r2SCAN run on CaGa2S4 (Cccm) finished: rms displacement along one axis at 0 K (Ca) = 0.059 Å, rms displacement along one axis at 0 K (Ga) = 0.044 Å, rms displacement along one axis at 0 K (S) = 0.053 Å
HSE06 run on monoclinic MgCdHg4S6 (Cm) finished: volume = 25.4 Å³/atom
r2SCAN+rVV10 and r2SCAN run on rhombohedral MgTe (R-3m) finished: mean longitudinal polar phonon = 36 meV
r2SCAN run on Ca3Pd2Cu7 (R-3m) finished: elastic constant (C11) = 135 GPa, elastic constant (C12) = 68.3 GPa, elastic constant (C13) = 65.4 GPa, elastic constant (C33) = 154 GPa, elastic constant (C44) = 34.2 GPa, elastic constant (C14) = 3.5 GPa
HSE06 run on BaIn2As2 (P2/m), (210) surface, ending in In over 2 In, from the bulk band edges finished: surface ionization energy = 3.60 eV
PET-OMATPES, in a cluster expansion on structures that the potential relaxed and DFT didn't run on L12 TaCo3 finished: disordering temperature by a learned potential's cluster expansion = 2970 K, temperature of full disorder by a learned potential's cluster expansion = 3020 K, share of antisites at 1000 K by a learned potential's cluster expansion = 0.0 %, ordering energy by a learned potential's cluster expansion = 158 meV per atom
r2SCAN run on cubic RuBe4Zn (F-43m) finished: shear modulus = 78 GPa, Young's modulus = 203 GPa
r2SCAN run on SrLaAuSn (F-43m) finished: reflectance (450 nm) = 60 %, reflectance (550 nm) = 60 %, reflectance (633 nm) = 53 %, reflectance (650 nm) = 51 %
r2SCAN run on orthorhombic Cu6ZnIn (Pmm2) finished: bulk modulus = 137 GPa
r2SCAN run on monoclinic Y4Pt5Zn (C2/m) finished: mean Bader charge (Y) = 1.77 e, mean Bader charge (Pt) = -1.48 e, mean Bader charge (Zn) = 0.30 e
r2SCAN run on pabstite (BaSnSi3O9), neutral vacant O site, Wyckoff position 12l (0.09, 0.41, 0.11), in the O-rich limit finished: defect formation energy = 5.35 eV
r2SCAN run on tetragonal Ti2MoFe (P4/mmm) finished: permittivity at 633 nm (ε1) = -1.4, permittivity at 633 nm (ε2) = 20
Meep, on r2SCAN+U with the gap of HSE06 run on AlV7O16 (C2/c), gap: HSE06, wavelength: 365, period: 100, width: 30, height: 150 finished: wire-grid extinction ratio at 365 nm = 4.4 dB, wire-grid transmittance at 365 nm = 89 %
r2SCAN run on Ba2NF (R-3m) finished: bulk modulus = 52 GPa
r2SCAN run on cubic GaMo4Se8 (F-43m) finished: log moment slope with log volume = 0.59, hydrostatic bulk modulus = 83.4 GPa
r2SCAN+rVV10 run on GdNpSe4 (Imm2) finished: states at Fermi level with spin-orbit coupling = 0.48 per eV per atom